DFT results

Compound	Space group	System	Theory	Phonon-limited resistivity at 300 K [μΩ cm]	Mean free path of electrons at 300 K in r2SCAN, with any correction for spin-orbit coupling [nm]
Cu7Zn2Al	Cmmm	spin-orbit: if heavy	phonons alone in r²SCAN, at 300 K	4.05	19.6